Simulation summary

With r2SCAN+rVV10, we obtain for monoclinic BaSr₄O₅ (C2/m, monoclinic) a unit cell volume of 355.4 Å³, a number of formula units Z of 2 and a volume per atom of 17.77 Å³. Calculations on monoclinic SnZn₃O₄ (Cm, monoclinic) with DFT (PBEsol) yield a unit-cell volume (Z = 2) of 208.8 Å³. Calculations on monoclinic Sr₆Ag₃Al₂Sn (C2, monoclinic) with rMS-RPBEl (remark: doubtful: it relaxed to a cell whose proportions differ from the given one's by over 8%) yield a conventional cell volume (Z = 2) of 829.3 Å³ and a volume per atom of 34.55 Å³. With r2SCAN+rVV10, we obtain for triclinic C₉H₂₄Cl₂N₂O (P1̄, triclinic) a unit cell volume (76 atoms) of 666.5 Å³ and a volume per atom of 8.770 Å³. Calculations on tetragonal PbCdTe₂ (P4̄m2, tetragonal) with MACE-MPA-0 (machine-learned potential) yield a cell volume V of 342.4 Å³ and a number of atoms in the cell of 8. Calculations on monoclinic LuNbS₄ (C2/c, monoclinic) with SevenNet-l3i5 (machine-learned potential) yield a unit cell volume (24 atoms) of 509.8 Å³. With SevenNet-0 (machine-learned potential), we obtain for AgCu2Al (F-43m) a conventional cell volume of 223.0 Å³ and a number of atoms in the cell of 16. With r2SCAN meta-GGA, we obtain for zincblende InBi a cell volume V of 308.5 Å³ and a number of atoms in the cell of 8.